DFT results

Task: estimate the r2SCAN+rVV10 result for HfGeTe (P4/nmm).
Answer: states at the Fermi level per eV per atom of its element (Hf 5d) 0.33, states at the Fermi level per eV per atom of its element (Ge 4s) 0.022, states at the Fermi level per eV per atom of its element (Ge 4p) 0.12, states at the Fermi level per eV per atom of its element (Te 5s) 0.007 and states at the Fermi level per eV per atom of its element (Te 5p) 0.074

Task: estimate the r²SCAN result for Ba3Cu2 (P-3m1, No. 164).
Answer: permittivity at 633 nm (ε1) -2.7 and permittivity at 633 nm (ε2) 5.3

Task: estimate the r²SCAN result for CsCl-type LaMg.
Answer: phonon energy below which half of the resistivity at 77 K lies 7.7 meV

Task: estimate the r²SCAN result for Sr3MgCu3 (Cmcm) (remark: metallic, and in good metals electrons carry most of the heat).
Answer: bulk over shear modulus 2.08, longitudinal sound speed 3.53 km/s, transverse sound speed 1.91 km/s, mean sound speed 2.13 km/s, Debye temperature 212 K and minimum lattice thermal conductivity 0.45 W/(m K)

Task: estimate the r²SCAN result for HfV2O7 (Pa-3).
Answer: density 3.73 g/cm³, energy above competing phases -41 meV/atom and cohesive energy 6.48 eV/atom

Task: estimate the r²SCAN result for Sr2CaF6 (Immm).
Answer: volume 15.2 Å³ per atom

Task: estimate the derived from HSE06, and from the study of self-trapping (r2SCAN+rVV10, with the carrier's self-interaction removed), with any spin-orbit correction result for KSi18C18H12Br (P312, No. 149).
Answer: calculated band gap, with any spin-orbit shift, less the depth of the self-trapped hole's level 3.96 eV

Q: What does r2SCAN + spin-orbit coupling give for CB electrons in MgAs2 (I4122, No. 98)?
A: The highest power factor over relaxation time (with a coefficient of at least 100 microvolt per K, 300 K) is 1.7 ×10¹⁰ W/(m K² s).

Q: What does r2SCAN+rVV10 give for K3CuS2 (R-3c, No. 167)?
A: The mean electron effective mass is 0.47 electron masses.

Task: estimate the r2SCAN+rVV10 result for PdSnTe3 (P21/m, No. 11).
Answer: resistivity times mean free path along worst axis 38.5 ×10⁻¹⁶ Ω m²

Q: What does r²SCAN give for Zr3SiO8 (I-42m, No. 121) (remark: signs depend on the cell's orientation)?
A: The ions' part of the Pockels coefficient (r41) is -2.19 pm/V and the ions' part of the Pockels coefficient (r63) is -1.16 pm/V.

Task: estimate the r²SCAN result for Mo2Al8Si (C2/m, No. 12).
Answer: field gradient Vzz (Mo) 4.17 ×10²¹ V/m², field gradient's asymmetry (Mo) 0.33, quadrupole coupling size (Mo) 2.22 MHz, highest NQR line (Mo) 0.651 MHz, field gradient Vzz (Si) -10.0 ×10²¹ V/m² and field gradient's asymmetry (Si) 0.12

Q: What does HISS give for ZnTeO4 (P2/c, No. 13)?
A: The calculated band gap is 4.20 eV.

Q: What does r²SCAN give for zircon-type ScAsO4 (I41/amd, No. 141)?
A: The electrons per atom (filled shells, O 2p) is 5.0 and the band centre from the valence band top (filled shells, O 2p) is -2.21 eV.

Task: estimate the r²SCAN result for Ti2Si2PSe (P21/m, No. 11).
Answer: formation energy -0.81 eV per atom

Task: estimate the r²SCAN result for a (010) slab of Nb3GaC (Cmcm, No. 63) (Ga termination above 2 Nb).
Answer: work function 4.56 eV

Task: estimate the r2SCAN+rVV10 with HSE06 band edges result for the Re(0001)/ML BiOBr junction (remark: this method failed a lab check: a barrier's change between two contacts, against spectra).
Answer: hole barrier 3.669 eV

Q: What does r²SCAN give for La3BiAs2 (Immm, No. 71)?
A: The volume is 32.1 Å³ per atom.

Task: estimate the AFQMC on the volume (against r2SCAN) result for ZrGeSiO6 (P312, No. 149).
Answer: correction by AFQMC to the volume -0.4 %

Q: What does r²SCAN give for RhPd2Pt (P63/mmc, No. 194)?
A: The electrons per atom (filled shells, Rh 4d) is 8.1, the band centre from the Fermi level (filled shells, Rh 4d) is -2.73 eV, the electrons per atom (filled shells, Pd 4d) is 9.2, the band centre from the Fermi level (filled shells, Pd 4d) is -2.86 eV, the electrons per atom (filled shells, Pt 5d) is 9.0 and the band centre from the Fermi level (filled shells, Pt 5d) is -3.20 eV.

Q: What does HSE06 give for V_In in PrInO3 perovskite (remark: 4f levels left out)?
A: The transition level above valence band (+1/-3) is 1.20 eV and the transition level below conduction band (+1/-3) is 3.00 eV.

Task: estimate the HSE06 result for CsHgRuCl6 (P312, No. 149).
Answer: calculated band gap 1.90 eV

Task: estimate the HSE06 result for MgCdS2 (I-42d, No. 122).
Answer: electronic permittivity 4.38, refractive index 2.09, birefringence 0.001, reflectance below the gap 0.125 and electronic polarisability 12.1 Å³ per formula unit

Task: estimate the r²SCAN result for LiVF6 (C2/m, No. 12) (+1.2% uniaxial deformation along [001]).
Answer: longest distance from V to its first shell of neighbours 1.780 Å and mean transverse strain -0.059 %

Q: What does HSE06 give for a H_i-V_O pair in low quartz (SiO2) (remark: v_O–H_i(+3) is lower with its parts further apart; v_O–H_i(+3) may not be converged)?
A: The metastable transition level above valence band (+3/+2) is 3.17 eV and the metastable transition level below conduction band (+3/+2) is 4.61 eV.

Q: What does r2SCAN+U give for 6H-BaCrO3 (P63/mmc) (remark: has imaginary modes; may be too low, without LO-TO splitting)?
A: The highest phonon frequency is 724 cm-1.

Task: estimate the r²SCAN result for LaZrGe (I4/mmm).
Answer: resistivity times mean free path along worst axis 70.4 ×10⁻¹⁶ Ω m² and spin polarisation of current 26 %

Task: estimate the r²SCAN result for LaRuIn (C2/m, No. 12).
Answer: mean Bader charge (La) 1.18 e, mean Bader charge (Ru) -0.98 e and mean Bader charge (In) -0.20 e

Q: What does TM give for Zr3O (P6322, No. 182) (at p = 15 GPa)?
A: The calculated band gap is 0.00 eV.

Task: estimate the r²SCAN result for Ta substituting for Nb (8-fold site) in Ti2Nb5Mo (I4/mmm) (10% Ta).
Answer: lattice constant a 4.617 Å, lattice constant c 13.08 Å, mean distance from the doped site to its 8 nearest neighbours 2.800 Å and change in volume per atom 0.029 %

Q: What does r²SCAN give for a (201) slab of MnCoB (Pmma, No. 51)?
A: The work function is 4.14 eV.

Task: estimate the PBEsol+DMFT result for VS2 (R-3m) (-0.8% biaxial strain in the (0001) plane).
Answer: largest lasting moment of a d shell in the paramagnet 0.355 μB, largest instantaneous moment of a d shell 1.819 μB and mass enhancement of the quasiparticles 1.360